* CsMgAuSe2 (cesium magnesium gold selenide) (space group #67): r2SCAN+rVV10 formation energy from the elements -1.13 eV atom⁻¹
* P42/mnm IrO2(110) on Fd-3m ZnRh2O4(100): r2SCAN+rVV10 shortest distance across the interface 1.96 Å, interfacial dipole shift 0.819 eV
* Zr-Rh-Cu compound Zr2RhCu (space group #38): DFT-r2SCAN interband ε2 at 3 eV 16, interband ε2 at 5 eV 9.2
* ordered PbHf0.5Zr0.5O3 (space group #38), 2 + 2 superlattice: LAK average electron effective mass 0.35 m_0